DFT results

When Y₂ScRhAl₃Ge₂ in Amm2 is calculated with r2SCAN, the Y 4d orbital occupancy per atom is 2.2, the Y 4d-band center vs. EF (occupied states) is -2.79 eV, the Sc 3d orbital occupancy per atom is 1.8, the Sc 3d-band center vs. EF (occupied states) is -2.23 eV, the Rh 4d orbital occupancy per atom is 8.4 and the Rh 4d-band center vs. EF (occupied states) is -3.15 eV.
We ran r2SCAN+rVV10 on Ba₂SrAg₃Bi₄ in P4̄m2 and found that its Ba 5p orbital occupancy per atom is 6.0, its Ba 5p-band center vs. EF (occupied states) is -14.25 eV, its Ag 4d orbital occupancy per atom is 9.9, its Ag 4d-band center vs. EF (occupied states) is -4.86 eV, its Bi 6s orbital occupancy per atom is 1.8 and its Bi 6s-band center vs. EF (occupied states) is -10.85 eV.
We ran r2SCAN+U+rVV10 on C6H12CuN6O10 in P-1 and found that its Cu 3d orbital occupancy per atom is 9.2, its occupied Cu 3d band center relative to the valence band maximum is -3.50 eV, its C 2p orbital occupancy per atom is 2.2, its occupied C 2p band center relative to the valence band maximum is -6.03 eV, its O 2p orbital occupancy per atom is 4.6 and its occupied O 2p band center relative to the valence band maximum is -3.50 eV.
We ran r2SCAN+rVV10 on PtTe4Cl in C2/m and found that its Pt 5d orbital occupancy per atom is 8.8, its occupied Pt 5d band center relative to the valence band maximum is -3.68 eV, its Te 5s orbital occupancy per atom is 1.9, its occupied Te 5s band center relative to the valence band maximum is -11.50 eV, its Te 5p orbital occupancy per atom is 3.9 and its occupied Te 5p band center relative to the valence band maximum is -3.41 eV.
We ran r2SCAN on Ta₃V₄Sn in P4/mmm and found that its Ta 5d orbital occupancy per atom is 4.1, its Ta 5d-band center vs. EF (occupied states) is -2.13 eV, its V 3d orbital occupancy per atom is 3.9, its V 3d-band center vs. EF (occupied states) is -1.74 eV, its Sn 5s orbital occupancy per atom is 1.3 and its Sn 5s-band center vs. EF (occupied states) is -8.70 eV.
When GdZn₃N₃ in P6₃/mmc is calculated with r2SCAN, the Gd 5d orbital occupancy per atom is 1.6, the occupied Gd 5d band center relative to the valence band maximum is -3.49 eV, the Gd 4f orbital occupancy per atom is 7.1, the occupied Gd 4f band center relative to the valence band maximum is -3.96 eV, the Zn 3d orbital occupancy per atom is 10 and the occupied Zn 3d band center relative to the valence band maximum is -6.55 eV.
When C₆H₁₁NO₂ in P2₁/c is calculated with r2SCAN+rVV10, the C 2p orbital occupancy per atom is 2.7, the occupied C 2p band center relative to the valence band maximum is -4.46 eV, the H 1s orbital occupancy per atom is 0.7, the occupied H 1s band center relative to the valence band maximum is -4.78 eV, the O 2p orbital occupancy per atom is 4.7 and the occupied O 2p band center relative to the valence band maximum is -3.06 eV.
When Mn₅Ga₂B₂ in Cmce is calculated with r2SCAN, the B 2p orbital occupancy per atom is 2.8 and the B 2p-band center vs. EF (occupied states) is -4.59 eV.
When Tl₂ZnNiF₆ in P4/mmm is calculated with r2SCAN+U, the Ni 3d orbital occupancy per atom is 8.1, the occupied Ni 3d band center relative to the valence band maximum is -2.60 eV, the F 2p orbital occupancy per atom is 5.7 and the occupied F 2p band center relative to the valence band maximum is -3.38 eV.
When Li₄CrW₃O₁₂ in P1 is calculated with r2SCAN+U, the Cr 3d orbital occupancy per atom is 4.0, the occupied Cr 3d band center relative to the valence band maximum is -3.25 eV, the W 5d orbital occupancy per atom is 3.1, the occupied W 5d band center relative to the valence band maximum is -5.96 eV, the O 2p orbital occupancy per atom is 5.0 and the occupied O 2p band center relative to the valence band maximum is -4.42 eV.
We ran r2SCAN on EuHfRh₂ in P4/mmm and found that its Rh 4d orbital occupancy per atom is 8.3 and its Rh 4d-band center vs. EF (occupied states) is -2.70 eV.
When CeAg₂Sc₂S₆ in C2/m is calculated with r2SCAN, the S 3p orbital occupancy per atom is 4.7 and the occupied S 3p band center relative to the valence band maximum is -2.39 eV.